Simulation summary

C$_{4}$H$_{14}$N$_{12}$O$_{2}$ in P2$_{1}$/c by r2SCAN+rVV10 -> number of 2p electrons per nitrogen atom in filled states 3.6, occupied N 2p band center relative to the valence band maximum -5.33 eV
LaGeF$_{7}$ in P2$_{1}$/c by r2SCAN meta-GGA -> number of 5d electrons per lanthanum atom in filled states 0.8, occupied La 5d band center relative to the valence band maximum -2.08 eV, number of 4f electrons per lanthanum atom in filled states 0.2, occupied La 4f band center relative to the valence band maximum -1.23 eV, number of 4s electrons per germanium atom in filled states 0.5, occupied Ge 4s band center relative to the valence band maximum -6.51 eV